compound  symmetry  theory  result
W₂NiPt  Pmmm  MACE-MPA-0 (machine-learned potential)  volume of the conventional unit cell 58.09 Å³; number of atoms in the cell 4; volume per atom 14.52 Å³
rock-salt NaCl  Fm-3m  PET-OMat-S (machine-learned potential)  volume of the conventional unit cell 184.7 Å³; number of formula units Z 4
Ca₂La₂Pd₂CuAg  Cm  HSE06  volume of the conventional unit cell (16 atoms) 414.7 Å³
YNi₂O₆  P3̄1m  PBEsol  volume of the conventional unit cell 96.76 Å³; number of formula units Z 1
InGaAl₂O₆  R3  MACE-MPA-0+D3(BJ) (machine-learned potential)  volume of the conventional unit cell (hexagonal axes) 296.0 Å³; number of formula units Z 3; volume per atom 9.867 Å³
Mg3In4Al3SnSbN12  P1  r²SCAN  volume of the conventional unit cell 319.2 Å³; number of formula units Z 1; volume per atom 13.30 Å³
Heusler Pd₂ZrAl  Fm3̄m  PBE0  volume of the conventional unit cell 264.5 Å³; number of atoms in the cell 16
altaite (lead telluride)  -  PW91  volume of the conventional unit cell 280.6 Å³; number of formula units Z 4
Si₇H₁₀  R3  r²SCAN  volume of the conventional unit cell (hexagonal axes, 51 atoms) 905.8 Å³; volume per atom 17.76 Å³
CoAg₂CuSn₄  P3m1  PET-OMat-S (machine-learned potential)  volume of the conventional unit cell 167.5 Å³; number of atoms in the cell 8; volume per atom 20.94 Å³
antifluorite lithium sulfide  Fm3̄m  revPBE+D3(BJ)  volume of the conventional unit cell 166.5 Å³; number of atoms in the cell 12
LiSnS₂  R3̄m  r²SCAN  volume of the conventional unit cell (hexagonal axes, 12 atoms) 233.4 Å³
KMgP  P4/nmm  PBE  volume of the conventional unit cell (Z = 2) 152.3 Å³
SbBO₃  C2/c  r²SCAN+rVV10  volume of the conventional unit cell (Z = 8) 545.6 Å³; volume per atom 13.64 Å³
CaTaO3  P4/mbm  PBEsol  volume of the conventional unit cell (10 atoms) 122.2 Å³
Na₂TlMnF₈  C2/m  r²SCAN+U  volume of the conventional unit cell 333.4 Å³; number of formula units Z 2